First-principles data

alpha-Al₄SiC₄, (101̄0) surface, terminated by Al₃C₂ over Al₂Si₂C₄, from the bulk band edges / DFT-HSE06 / surface ionization energy: 4.9 eV
gamma-Si₃N₄, (100) surface, terminated by half a plane of Si over Si₂N₄, from the bulk band edges / DFT-r2SCAN / surface ionization energy: 7.1 eV
Ca3NiMnO6 in R-3c, (11-20) surface, ending in 2 Ca over 2 O, from the bulk band edges / r²SCAN+U / surface ionization energy: 4.2 eV
4H-AlN, (101̄0) surface, terminated by AlN over Al₂N₂, from the bulk band edges / DFT-r2SCAN / surface ionization energy: 6.2 eV